| Crystal | Space group | Functional | γ_surf [J/m^2] |
|---|---|---|---|
| ordered Ga0.5Al0.5F3(11-20) surface | R-3 | r²SCAN | 0.98 |